compound  symmetry  theory  remark  result
Ag6NiGe2O6  P-31m, trigonal  DFT-r2SCAN  -  unit cell volume (Z = 1) 194.7 Å³
ruthenium vanadium niobium oxide RuV2NbO8  C2/m, monoclinic  PET-OMat-S (machine-learned potential)  -  unit cell volume 262.5 Å³; number of atoms in the cell 24
calcium copper zinc phosphide Ca3Cu2Zn2P4  P-3m1, trigonal  DFT-r2SCAN  -  unit-cell volume (Z = 1) 205.3 Å³
Hf-Zr-Pt-Ga compound HfZrPt2Ga4  Amm2, orthorhombic  MACE-MPA-0 (machine-learned potential)  -  unit cell volume (16 atoms) 271.2 Å³
Ti-Ag-In compound Ti5AgIn4  P4/mmm, tetragonal  DFT-r2SCAN  -  volume of the unit cell (Z = 1) 185.5 Å³
gold tantalum selenide Au3TaSe4  P-43m, cubic  DFT-PBEsol  doubtful: two programs disagree under PBEsol  conventional cell volume 217.2 Å³; number of formula units Z 1
Pb4Sn2SeTe5  P3m1, trigonal  DFT-r2SCAN  -  unit cell volume 397.0 Å³; number of formula units Z 1
Pd-Au compound PdAu4  Immm, orthorhombic  DFT-HSE06  -  unit cell volume 170.0 Å³; number of atoms in the cell 10
Ir-Cu-Ga compound IrCuGa4  P4/mmm, tetragonal  DFT-HSE06  -  unit cell volume (Z = 1) 99.91 Å³
HgSiSb2  R3m, rhombohedral  PET-OMAD-S (machine-learned potential)  -  unit cell volume (hexagonal axes, Z = 3) 364.9 Å³; volume per atom 30.41 Å³
hafnium zirconium molybdenum nitride Hf2Zr3MoN6  P-62m, hexagonal  TM  -  unit cell volume (Z = 1) 137.5 Å³
scandium indium selenide ScInSe3  P3m1, trigonal  rev-vdW-DF2  -  unit cell volume (Z = 1) 133.8 Å³
Mo2Si  I4/mcm  r²SCAN+SOC  -  cell volume V (12 atoms) 173.1 Å³
Li6NCl3  P-3m1, trigonal  DFT-HSE06  -  volume of the conventional unit cell (10 atoms) 141.0 Å³
TiMoCN  R3m, rhombohedral  DFT-PBE  -  unit cell volume (hexagonal axes) 120.7 Å³; number of formula units Z 3
Ag-Au compound AgAu  P4/mmm, tetragonal  DFT (LDA)  -  volume of the unit cell 32.61 Å³; number of formula units Z 1
Cu2SnGeO6  Pmm2  rev-vdW-DF2  -  cell volume 122.9 Å³; number of formula units Z 1
Sr3RuO5  C2/c  DFT-r2SCAN  -  volume of the unit cell (36 atoms) 529.2 Å³; volume per atom 14.70 Å³
TiVC2  P4/mmm  DFT (LDA)  -  unit cell volume (4 atoms) 36.30 Å³; volume per atom 9.075 Å³
Ru-Pt-Ni compound Ru3PtNi2  Pmma, orthorhombic  DFT-PBEsol  -  cell volume V (Z = 2) 152.8 Å³
MgIn2  R32  DFT-PBEsol  -  unit cell volume (hexagonal axes) 430.6 Å³; number of atoms in the cell 18
SrW2O6  C2/m  BLYP  -  volume of the conventional unit cell 268.6 Å³; number of formula units Z 2
RaB2H6  R3m  DFT-PBEsol  -  unit-cell volume (hexagonal axes, Z = 3) 306.0 Å³
HfZrGeSiO8  I-4, tetragonal  DFT-PBE  -  conventional cell volume 249.0 Å³; number of atoms in the cell 24
Mg-Zn-Ga compound MgZn4Ga5  C2/m, monoclinic  DFT-r2SCAN  -  volume of the unit cell 356.6 Å³; number of formula units Z 2
TaZn2  Fd-3m  DFT-PBE  -  unit cell volume (24 atoms) 357.6 Å³; volume per atom 14.90 Å³
Hf-Zr-Nb-Al compound Hf3ZrNb2Al2  Pm, monoclinic  DFT-r2SCAN  -  unit cell volume 155.4 Å³; number of formula units Z 1
Li2Tl2STeSe2  P1  MACE-MPA-0+D3(BJ) (machine-learned potential)  -  unit cell volume 214.9 Å³; number of formula units Z 1
CoRuNi2Ge4  Pm  DFT-PBE  -  volume of the unit cell (Z = 1) 112.8 Å³
CaCuRuGe2  I-4m2  DFT-r2SCAN  -  volume of the unit cell (Z = 2) 175.6 Å³; volume per atom 17.56 Å³
CaAg2SnS4  I-42m  DFT-PBEsol  -  volume of the conventional unit cell (16 atoms) 395.9 Å³; volume per atom 24.74 Å³
Ag-Cu-In compound Ag3CuIn  Pnma, orthorhombic  PET-OMAD-S (machine-learned potential)  -  volume of the unit cell (Z = 4) 330.0 Å³